Simulation summary

r2SCAN run on MgPd₆Ga (space group Cmmm, #65) finished: hyperbolic window width ΔE = 0.00 eV, CIELAB chroma = 5, CIELAB L* = 82, a* value = 0.00, colour coordinate b* = 5, lowest principal plasma energy = 3.82 eV
r2SCAN+rVV10 with HSE06 band edges run on antiperovskite Sr3SnO (space group Pm-3m), O vacancy, in the growth that favours it most (remark: further charges may be stable) finished: formation energy ΔE_f with the Fermi level at the center of the bandgap = 0.66 eV